Simulation summary

With r2SCAN, we obtain for rhombohedral Co3PdSb12 in R-3 a magnitude of m_s(Co) with SOC of 0.31 μ_B and a net spin moment μ_S from a spin-orbit calculation of 0.81 μB per formula unit.

With r2SCAN, we obtain for orthorhombic Ti3PdPt2Zn2Al in Amm2 a magnitude of m_s(Ti) with SOC of 0.47 μ_B and a net spin moment μ_S from a spin-orbit calculation of 0.50 μB per formula unit.

Calculations on triclinic Li2TlReBr8 in P-1 with r2SCAN+rVV10 yield a magnitude of m_s(Tl) with SOC of 0.16 μ_B and a magnitude of m_s(Re) with SOC of 1.65 μ_B.

With r2SCAN+rVV10, we obtain for trigonal NaCaNpBr6 in P-31c a magnitude of m_s(Np) with SOC of 3.63 μ_B and a net spin moment μ_S from a spin-orbit calculation of 3.88 μB per formula unit.

With r2SCAN, we obtain for trigonal Hf3Mn8Al in P3m1 a magnitude of m_s(Hf) with SOC of 0.19 μ_B.

With r2SCAN+U, we obtain for CeY2PuO8 in Pmmm a magnitude of m_s(Pu) with SOC of 2.15 μ_B.

With r2SCAN+rVV10, we obtain for Rb3GdI6 in C2 a magnitude of m_s(Gd) with SOC of 6.98 μ_B and a net spin moment μ_S from a spin-orbit calculation of 6.98 μB per formula unit.

Calculations on tetragonal Li2YbVF8 in I-4 with r2SCAN+U yield a magnitude of m_s(Yb) with SOC of 0.84 μ_B, a magnitude of m_s(V) with SOC of 1.61 μ_B and a net spin moment μ_S from a spin-orbit calculation of 1.12 μB per formula unit.

With r2SCAN+U+rVV10, we obtain for monoclinic FeThCl6 in C2/c a magnitude of m_s(Fe) with SOC of 3.62 μ_B.

Calculations on tetragonal Fe2PdAu in P4/mmm with r2SCAN yield a magnitude of m_s(Fe) with SOC of 3.24 μ_B, a magnitude of m_s(Pd) with SOC of 0.30 μ_B and a net spin moment μ_S from a spin-orbit calculation of 6.65 μB per formula unit.

Calculations on rhombohedral Pu2Br4Cl in R-3m with r2SCAN+rVV10 yield a magnitude of m_s(Pu) with SOC of 4.94 μ_B and a net spin moment μ_S from a spin-orbit calculation of 10.73 μB per formula unit.

With r2SCAN, we obtain for tetragonal NpTa4O12 in I4/mmm a magnitude of m_s(Np) with SOC of 2.57 μ_B and a net spin moment μ_S from a spin-orbit calculation of 2.88 μB per formula unit.

Calculations on monoclinic NiCrTe2 in P2_1/c with r2SCAN+rVV10 yield a magnitude of m_s(Cr) with SOC of 3.11 μ_B.

Calculations on orthorhombic BaSrCu3CmO7 in Pmm2 with r2SCAN yield a Cm spin moment magnitude (with SOC) of 6.12 μ_B.

Calculations on tetragonal CsRbNpO4 in I4mm with r2SCAN+U yield a magnitude of m_s(Np) with SOC of 0.90 μ_B.

Calculations on trigonal YGaIrO6 in P-31c with r2SCAN yield a magnitude of m_s(Ir) with SOC of 1.03 μ_B and a magnitude of m_s(O) with SOC of 0.15 μ_B.